1. monoclinic Ba₂GeSe₄ in P2₁/m: r2SCAN+rVV10 shifted to the HSE06 gap calculated absorption onset relative to the band gap 0.05 eV, direct optical absorption onset E_onset at 10 μm⁻¹ 3.26 eV, direct absorption coefficient at 589 nm 0.00 per μm, ideal solar conversion efficiency of a 0.5 micron thick PV cell without phonon-assisted absorption 13.7 %
2. triclinic C₇H₁₁N₃O₃ in P1̄: hybrid DFT (HSE06) calculated bandgap energy 2.75 eV
3. SrCa2Cu9 in C2/m: PET-MAD-S 1.6 (machine-learned potential) incompressibility 71 GPa
4. lisiguangite (PtCuBiS₃), copper-on-platinum antisite (Cu_Pt): hybrid DFT (HSE06) (+/0) thermodynamic transition level above the valence band edge 0.11 eV, (+/0) thermodynamic transition level below the conduction band edge 1.17 eV, (0/-) thermodynamic transition level above the valence band edge 0.88 eV, (0/-) thermodynamic transition level below the conduction band edge 0.40 eV
5. AgMn2InS4 in I-42m: r2SCAN+SOC anisotropy constant K -0.056 MJ/m³, magnetic anisotropy energy (MAE) -0.032 meV per magnetic atom
6. tetragonal ZnCdTe₂ in I4̄2d, zinc-site aluminum (Al_Zn), under the most favorable growth conditions for the defect: r2SCAN+rVV10 with HSE06 band edges energy of defect formation with the Fermi level at the gap centre 0.00 eV
7. rhombohedral Ga₃Rh₄Ge in R3, lattice parameters set to Co₄Ga₃Ge values: hybrid DFT (HSE06) calculated bandgap energy 0.00 eV
8. CsGaSiO4 in P63: DFT (r2SCAN) electron effective mass in the ab plane 0.44 m0, electron effective mass along c 0.46 m0
9. 3C-SiC in F4̄3m, carbon-site tungsten (W_C): DD-RSH-CAM (2+/+) thermodynamic transition level above the valence band edge 1.51 eV, (2+/+) thermodynamic transition level below the conduction band edge 0.95 eV
10. non-crystalline SiBON (30.4 at.% Si, 9.6 at.% B, 30 at.% O and 30 at.% N): r2SCAN+rVV10 (remark: a learned potential made the glass) harmonic vibrational heat capacity per unit mass at 100 K 0.208 J g⁻¹ K⁻¹, harmonic vibrational heat capacity per unit mass at 150 K 0.363 J g⁻¹ K⁻¹, harmonic vibrational heat capacity per unit mass at 200 K 0.503 J g⁻¹ K⁻¹, harmonic vibrational heat capacity per unit mass at 250 K 0.627 J g⁻¹ K⁻¹, harmonic vibrational heat capacity per unit mass at 300 K 0.733 J g⁻¹ K⁻¹, harmonic vibrational heat capacity per unit mass at 400 K 0.898 J g⁻¹ K⁻¹
11. tetragonal CuBaTeF in P4/nmm: HSE06+SOC Seebeck coefficient S of the undoped material at 900 K -359 μV K⁻¹
12. double perovskite TaAlCa₂O₆, oxygen-site fluorine (F_O) (site 1 of 3), 1 out of 24: RS-DDH calculated largest gap near E_F 4.427 eV, calculated gap between the highest occupied and lowest unoccupied levels 2.183 eV, total spin moment m_s of the cell 1 Bohr magnetons, highest spin magnetic moment among all atomic sites 0.431 Bohr magnetons